Calculated properties

Calculations on CoDySi (Pnma) with PBE yield a volume of the conventional unit cell of 198.4 Å³ and a number of atoms in the cell of 12. With r2SCAN, we obtain for AgF$_{6}$Tl (P$\bar{1}$) a volume of the conventional unit cell (8 atoms) of 121.3 Å³. Calculations on C$_{5}$Hf$_{2}$Si$_{4}$ (R$\bar{3}$m) with rVV10 yield a volume of the conventional unit cell (hexagonal axes) of 395.0 Å³ and a number of formula units Z of 3. Calculations on Mg4HgS5 (Cmc21) with r2SCAN yield a volume of the conventional unit cell of 932.4 Å³ and a number of formula units Z of 4. With r2SCAN, we obtain for ZrTe (P-6m2) a volume of the conventional unit cell of 48.54 Å³ and a number of formula units Z of 1. Calculations on Ta$_{2}$V$_{2}$W$_{3}$ (R$\bar{3}$m) with vdW-DF3-opt2 yield a volume of the conventional unit cell (hexagonal axes, Z = 3) of 326.5 Å³. Calculations on Cd$_{3}$Cl$_{8}$Tl$_{2}$ (C2/m) with r2SCAN+rVV10 yield a volume of the conventional unit cell (26 atoms) of 758.7 Å³. Calculations on Pb$_{4}$SSe$_{2}$Te (P4mm) with r2SCAN yield a volume of the conventional unit cell of 243.7 Å³ and a number of formula units Z of 1. With LDA, we obtain for Rb3BaH5 (P63/mmc) a volume of the conventional unit cell of 391.1 Å³ and a number of atoms in the cell of 18. With SCAN, we obtain for SbTe$_{2}$Y$_{3}$ (P$\bar{3}$m1) a volume of the conventional unit cell (6 atoms) of 176.1 Å³. Calculations on AlGa$_{2}$O$_{6}$Sc (Cm) with r2SCAN yield a volume of the conventional unit cell (Z = 2) of 206.8 Å³ and a volume per atom of 10.34 Å³. With PET-MAD-S 1.6 (machine-learned potential), we obtain for W4GeC (P2/c) a volume of the conventional unit cell (Z = 2) of 184.8 Å³. Calculations on GeNiPt$_{3}$Si$_{3}$ (Pm) with PBE yield a volume of the conventional unit cell of 119.7 Å³, a number of atoms in the cell of 8 and a volume per atom of 14.97 Å³. Calculations on C$_{16}$Ca$_{4}$Hg$_{2}$KTl (P$\bar{3}$m1) with r2SCAN+rVV10 yield a volume of the conventional unit cell (Z = 1) of 373.0 Å³. Calculations on La$_{2}$N$_{2}$W (P4/nmm) with r2SCAN yield a volume of the conventional unit cell (Z = 4) of 362.4 Å³ and a volume per atom of 18.12 Å³. Calculations on AsGa$_{3}$PSb (P3m1) with PBE yield a volume of the conventional unit cell of 151.6 Å³ and a number of formula units Z of 1. Calculations on Lu$_{2}$O$_{7}$V$_{2}$ (P1) with r2SCAN+U yield a volume of the conventional unit cell (Z = 2) of 306.2 Å³. With r2SCAN, we obtain for Rh2S3 (Pbcn) a volume of the conventional unit cell (20 atoms) of 315.0 Å³ and a volume per atom of 15.75 Å³. Calculations on SSe$_{3}$Sn$_{5}$Te (R3m) with PBEsol yield a volume of the conventional unit cell (hexagonal axes) of 798.8 Å³ and a number of formula units Z of 3. With r2SCAN, we obtain for BCrNb (Pnma) a volume of the conventional unit cell of 137.3 Å³ and a number of formula units Z of 4. With r2SCAN+rVV10, we obtain for BiAsS3 (P-3m1) a volume of the conventional unit cell of 234.9 Å³ and a number of atoms in the cell of 10. With PBEsol, we obtain for Heusler MnRh$_{2}$Si a volume of the conventional unit cell (Z = 4) of 206.5 Å³. Calculations on AgNaSc$_{2}$Se$_{2}$Te$_{2}$ (P4/mmm) with PET-MAD-S 1.6 (machine-learned potential) yield a volume of the conventional unit cell (Z = 1) of 193.2 Å³. With PBE, we obtain for Ta (Fm$\bar{3}$m) a volume of the conventional unit cell of 75.27 Å³ and a number of atoms in the cell of 4.